Computed values

Compound & Space group & Method & Cell volume per atom [A^3/atom] \\
\hline
Y8CAs3Te4 & R-3m, #166 & r2SCAN+rVV10 & 26 \\